First-principles data

## orthorhombic IrO2H [Pnma]
a learned potential, on a structure that the potential relaxed and DFT didn't results
volume of the MLFF-optimized structure without DFT optimization: 8.67 Å3/atom
formation energy from a machine-learning potential on its own relaxed structure without DFT relaxation: -0.804 eV atom⁻¹
energy relative to competing phases from a machine-learning potential, on a geometry optimized with the potential but not with DFT: 111 meV per atom